BeZn2S2Se (P3m1) by DFT (r2SCAN) → conventional cell volume 113.3 Å³, number of atoms in the cell 6
Zn4Cu3Ag (R-3m) by DFT (r2SCAN) → conventional cell volume (hexagonal axes) 319.9 Å³, number of formula units Z 3
YGaInN3 (Cc) by PET-MAD-S 1.6+D3(BJ) (machine-learned potential) → conventional cell volume (Z = 4) 349.1 Å³, volume per atom 14.55 Å³
BaCo5As3 (Cmcm) by DFT (r2SCAN) → conventional cell volume 567.4 Å³, number of atoms in the cell 36
PtAl (C2/m) by DFT (r2SCAN) → conventional cell volume (8 atoms) 116.9 Å³, volume per atom 14.61 Å³
GaAlSb2 (P3m1) by SCAN → conventional cell volume 116.1 Å³, number of formula units Z 1
HfAu3 (Pmmn) by MACE-MPA-0 (a learned potential that was trained on PBE), at its own relaxed structure and not DFT's → conventional cell volume 146.5 Å³, number of atoms in the cell 8
chalcopyrite AuInSe2 by TM → conventional cell volume 436.1 Å³, number of formula units Z 4